Simulation summary

| Formula | Space group | System | Theory | Result |
|---|---|---|---|---|
| BaVNiP₂ | #119 | - | r2SCAN meta-GGA | ΔHf -1.0 eV per atom |
| Fe₅Rh₆Ge | #10 | - | r2SCAN meta-GGA | principal EFG component Vzz at the Ge site -2.15 ×10²¹ V/m²; asymmetry parameter of the electric field gradient at Ge 0.86; magnitude of the Ge quadrupole coupling constant 10.2 MHz; highest pure quadrupole resonance frequency of germanium 1.59 MHz |
| Ti₇WN₈ | #225 | (100) face, Ti₄N₄ termination above Ti₃WN₄ and, on the other side, Ti₃WN₄ termination above Ti₄N₄ | r2SCAN meta-GGA | surface energy averaged over both terminations 1.44 J m-2; mean surface stress (fxx + fyy)/2 (tension positive) 5.0 N/m |
| ordered SrTe₀.₂₅S₀.₇₅ | #166 | calculated at 600 K | r2SCAN+rVV10 | median mean free path of heat carriers 13 nm; median group velocity of heat-carrying phonons 2.2 km s⁻¹; median τ of heat-carrying phonons 5.8 ps |
| Y₆RhAl₂ | #189 | - | r2SCAN meta-GGA | total magnetic moment per atom 0.3 μ_B/atom |
| ZnHg₄S₂Se₃ | #44 | - | Stillinger-Weber (force field) | lowest zone-centre optic mode frequency (negative when imaginary) 37.06 1/cm |
| Ru(HF₂)F₃ | #15 | - | r2SCAN+rVV10 | Ru 4d orbital occupancy per atom 5.6; Ru 4d-band center vs. VBM (occupied states) -3.31 eV; H 1s orbital occupancy per atom 0.3; H 1s-band center vs. VBM (occupied states) -8.52 eV; F 2p orbital occupancy per atom 5.5; F 2p-band center vs. VBM (occupied states) -4.45 eV |
| FeSi₃ | #11 | - | r2SCAN meta-GGA | mean Fe Bader volume 12.0 Å^3; mean Si Bader volume 14.2 Å^3 |